First-principles data

La2NiO6Sn [P21/c]
functional: r2SCAN+U and HSE06
static dielectric constant: 20.3